First-principles data

Calculations on YSc2Au4Zn in R-3m with r2SCAN meta-GGA yield an yttrium 4d occupation number per atom of 2.2, a normalized first moment of the occupied Y 4d projected density of states about E_F of -2.62 eV, a scandium 3d occupation number per atom of 2.0, a normalized first moment of the occupied Sc 3d projected density of states about E_F of -2.52 eV, a gold 5d occupation number per atom of 9.6 and a normalized first moment of the occupied Au 5d projected density of states about E_F of -5.18 eV.

With HSE06+SOC, we obtain for n-type carriers in CuBO2 in I-42d a thermoelectric power (TEP) at 900 K with doping of 1e+18 per cubic centimetre of -552 μV K⁻¹, a thermoelectric power (TEP) at 900 K with doping of 1e+19 per cubic centimetre of -356 μV K⁻¹ and a thermoelectric power (TEP) at 900 K with doping of 1e+20 per cubic centimetre of -171 μV K⁻¹.